First-principles data

Formula & Symmetry & System & Functional & Remark & Result & lab value \\
\hline
Li3AsO4 & P-43n & +1.5% biaxial strain in the (001) plane & PBE0-1/3 & - & calculated direct band gap 7.546 eV; median optical transition energy 13.94 eV & - \\
CdPb$_{3}$SSe$_{3}$ & #44 & (001) in-plane biaxial strain of -1% & HSE12 & - & calculated direct band gap 1.730 eV & - \\
TaScN$_{2}$ & #194 & (11-20) surface, t$_{film}$ = 6.1 Å & DFT (r2SCAN) & doubtful: the gap is so narrow that the bands may be crossed or inverted & calculated direct band gap 0.046 eV & - \\
ordered Ga$_{0.4}$Al$_{0.6}$P & #5 & (100) surface, t$_{film}$ = 8.6 Å & hybrid DFT (HSE06) & - & calculated direct band gap 1.498 eV & - \\
LuNaO$_{2}$ & #194 & uniaxial [1-100] strain of -1% & hybrid DFT (HSE06) & - & calculated direct band gap 5.349 eV & - \\
LaCdAsO & P4/nmm & on the lattice of LaZnAsO & DD-RSH-CAM & - & calculated direct band gap 2.195 eV & - \\
Ag$_{3}$K$_{3}$SbAs & #160 & at 1.5 gigapascals & DFT (PBEsol) & - & calculated direct band gap 0.953 eV & - \\
AuNaF$_{6}$ & #166 & at 1.5 gigapascals & hybrid DFT (HSE06) & - & calculated direct band gap 4.490 eV & - \\
Zn$_{2}$Pb$_{3}$S$_{2}$Te$_{3}$ & #8 & - & GW (G0W0@r²SCAN) & - & calculated direct band gap 1.215 eV & - \\
A-type yttrium(III) oxide & #164 & uniaxial strain ∥ [11-20]: -3%, transverse dimensions constant & hybrid DFT (HSE06) & - & calculated direct band gap 6.213 eV; hole conductivity effective mass (directional harmonic mean) 0.874 mₑ; E$_{strain}$ 10.98 meV/atom; uniaxial stress (tension positive) -8.629 GPa & unstrained Y2O3 (Ia-3): band gap = 5.6 eV (approximate) \\
KO$_{3}$Br & #11 & - & vdW-DF2 & - & calculated direct band gap 3.552 eV & - \\
BaLi$_{2}$AsP & #107 & - & LAK & - & calculated direct band gap 0.972 eV & - \\
Ga$_{5}$PAs$_{3}$Sb & #160 & - & HISS+SOC & - & calculated direct band gap 0.565 eV & - \\
magnesium aluminum oxide & #74 & at the lattice parameters of MgGa$_{2}$O$_{4}$ & DFT (r2SCAN) & - & calculated direct band gap 4.873 eV & - \\
Mg$_{6}$Pb$_{2}$Se$_{4}$Te$_{3}$S & #42 & (001) in-plane biaxial strain of -3%, no out-of-plane cell relaxation & GLLB-SC & - & calculated direct band gap 2.470 eV & - \\
Al$_{3}$Ga$_{2}$As$_{3}$Sb$_{2}$ & #44 & (001) in-plane biaxial strain of +3% & DSH & - & calculated direct band gap 1.269 eV & - \\
platinum(IV) oxide & #186 & (0001) in-plane biaxial strain of +2% & evGW@r²SCAN & - & calculated direct band gap 3.541 eV & - \\
Pt$_{4}$TiS$_{3}$Se$_{7}$ & #156 & - & HSE06+D3(BJ) & doubtful & calculated direct band gap 0.562 eV & - \\
alpha-GeTe & R3m & -2.4% biaxial strain in the (10-10) plane & hybrid DFT (HSE06) & - & calculated direct band gap 1.056 eV & - \\
NbTaK$_{2}$O$_{6}$ & #44 & - & hybrid DFT (HSE06) & - & calculated direct band gap 3.507 eV & - \\
TiSrSi$_{2}$O$_{7}$ & #63 & - & GW (G0W0@HSE06) & - & calculated direct band gap 7.432 eV & - \\
MgCd5S6 & Cm & -3.6% biaxial strain in the (010) plane, other dimensions held & hybrid DFT (HSE06) & - & calculated direct band gap 2.575 eV & - \\
MgIn2Se4 & P-42m & - & hybrid DFT (HSE06) & - & calculated direct band gap 2.042 eV & - \\
tetrabromosilane & #121 & - & DFT (LDA) & - & calculated direct band gap 4.241 eV & - \\
gallium(III) nitride & #160 & (0001) in-plane biaxial strain of +1.6%, no out-of-plane cell relaxation & DFT (r2SCAN) & - & calculated direct band gap 1.977 eV & unstrained GaN (P63mc): band gap = 3.4 eV (bulk) \\
CaLi$_{2}$Si & #216 & - & PBE0 & - & calculated direct band gap 2.103 eV & - \\
BiSbSTeSe & Cm & +2% biaxial strain in the (100) plane & B1WC & - & calculated direct band gap 0.699 eV & - \\
In$_{2}$Ba$_{3}$O$_{5}$Se & #123 & - & DFT (PBEsol) & - & calculated direct band gap 0.366 eV & - \\
ordered Ge$_{0.125}$Si$_{0.875}$ & #25 & - & DFT (PBEsol) & - & calculated direct band gap 0.542 eV & - \\
Cu2ZnSiS4 & Pc & -0.75% biaxial strain in the (001) plane & hybrid DFT (HSE06) & - & calculated direct band gap 3.124 eV & unstrained Cu2ZnSiS4 (wurtz-stannite, Pmn21): smallest direct gap = 3.39 eV (single crystal, E perpendicular to c, extrapolated to 0 K, piezoreflectance) \\
Ca4Mg2As2BiSb & Cm & +1% uniaxial strain along [001], other dimensions held & PBE0 & - & calculated direct band gap 2.236 eV & - \\
GaAl$_{3}$In$_{6}$P$_{10}$ & #6 & - & hybrid DFT (HSE06) & - & calculated direct band gap 1.897 eV; hole conductivity effective mass (directional harmonic mean) 0.260 mₑ & - \\